DFT results

| crystal | symmetry | method | result |
|---|---|---|---|
| W₃Nb₅ | Cmm2 | r2SCAN | conventional cell volume 273.7 Å³; number of formula units Z 2 |
| Pb2MgWO6 | Pnma | r2SCAN | conventional cell volume (40 atoms) 522.0 Å³ |
| TlNbC₂ | P6₃mc | r2SCAN | conventional cell volume (8 atoms) 130.9 Å³ |
| Fe7B3 | P63mc | r2SCAN | conventional cell volume 191.4 Å³; number of formula units Z 2; volume per atom 9.570 Å³ |
| Cs2InBiCl6 | Fm-3m | SevenNet-0+D3(BJ) (machine-learned potential) | conventional cell volume (Z = 4) 1449 Å³ |
| ordered Mg₀.₄Cd₀.₄Hg₀.₂Se | C2 | r2SCAN | conventional cell volume (20 atoms) 557.9 Å³ |
| La₂BiAlO₆ | P4/mmm | MACE-MPA-0 (machine-learned potential) | conventional cell volume (Z = 1) 142.0 Å³ |
| WPt₂ | Immm | r2SCAN | conventional cell volume 91.02 Å³; number of atoms in the cell 6; volume per atom 15.17 Å³ |
| LaNi₂Rh₃ | Cmmm | r2SCAN | conventional cell volume (12 atoms) 192.4 Å³ |
| Sc₅Ni₄Zn | P4/mmm | r2SCAN | conventional cell volume (Z = 1) 161.6 Å³; volume per atom 16.16 Å³ |
| SrAu₂O₄ | I4₁/a | r2SCAN+rVV10 | conventional cell volume (Z = 4) 387.0 Å³; volume per atom 13.82 Å³ |
| Ti₄SiC₂N₃ | R3m | PET-OMat-S (machine-learned potential) | conventional cell volume (hexagonal axes) 287.1 Å³; number of atoms in the cell 30; volume per atom 9.569 Å³ |
| smirnite (Bi₂O₂(TeO₃)) | - | HSE06+D3 | conventional cell volume 1023 Å³; number of formula units Z 8; volume per atom 15.98 Å³ |
| ZrTiAg | P4/nmm | r2SCAN | conventional cell volume 114.3 Å³; number of formula units Z 2 |
| PtSi₂ | Fm3̄m | TPSS | conventional cell volume (Z = 4) 193.1 Å³ |
| C2Si3 | Imm2 | PBE | conventional cell volume 240.4 Å³; number of atoms in the cell 20 |
| Mg₂RuH₆ | Fm3̄m | optB88-vdW | conventional cell volume 292.7 Å³; number of formula units Z 4; volume per atom 8.130 Å³ |
| V₂In₃ | C2/m | HSE06 | conventional cell volume 190.8 Å³; number of atoms in the cell 10 |
| Ti3Co2Ni | C2/c | PBEsol | conventional cell volume (24 atoms) 311.1 Å³; volume per atom 12.96 Å³ |
| K5PaTe5 | C2/m | r2SCAN+rVV10 | conventional cell volume (Z = 2) 927.7 Å³; volume per atom 42.17 Å³ |
| Zr5AlSn3 | P63/mcm | PBE | conventional cell volume (Z = 2) 390.1 Å³; volume per atom 21.67 Å³ |
| Ta₃InC | Cmcm | PBEsol | conventional cell volume (Z = 4) 315.1 Å³; volume per atom 15.75 Å³ |
| Pt₅Ag | P4/mmm | PET-OMat-S (machine-learned potential) | conventional cell volume 95.44 Å³; number of atoms in the cell 6 |
| RbSn₂Br₅ | I4/mcm | r2SCAN+D4 | conventional cell volume 1073 Å³; number of formula units Z 4 |
| Ga₂SnTeSe₂ | P3m1 | r2SCAN+rVV10 | conventional cell volume (12 atoms) 346.3 Å³ |
| Zr₂InN | R3̄m | r2SCAN-L | conventional cell volume (hexagonal axes, 12 atoms) 210.9 Å³ |
| BiNb₃O₁₀ | P1̄ | r2SCAN | conventional cell volume (Z = 2) 346.9 Å³ |
| TiNiAgAl | F4̄3m | HSE06 | conventional cell volume 229.8 Å³; number of formula units Z 4 |
| Sc₃Ni₂Pd | P4/mmm | r2SCAN | conventional cell volume 98.04 Å³; number of atoms in the cell 6 |
| LaYLiAl | P4mm | r2SCAN | conventional cell volume 107.0 Å³; number of formula units Z 1; volume per atom 26.75 Å³ |
| In₂AlBAs₄ | Pmm2 | LDA | conventional cell volume 176.0 Å³; number of formula units Z 1 |
| pyrite titanium dioxide | - | PET-OMAD-S (machine-learned potential) | conventional cell volume 113.6 Å³; number of formula units Z 4; volume per atom 9.465 Å³ |